DFT (r2SCAN) predicts that NiSiP₂ [P4̄m2, #115] has a volume of the unit cell of 66.76 Å³ and a number of formula units Z of 1.
LAK gives Pb₄CdS₅ [I4, #79] a volume of the unit cell (Z = 2) of 544.6 Å³ and a volume per atom of 27.23 Å³.
PET-OMAD-S+D3(BJ) (machine-learned potential) gives CdHg2Zn2Te5 [Imm2] a volume of the unit cell of 612.1 Å³ and a number of atoms in the cell of 20.
PET-OMat-S (machine-learned potential) gives KH₂SI [Pmma, #51] a volume of the unit cell (Z = 2) of 316.6 Å³.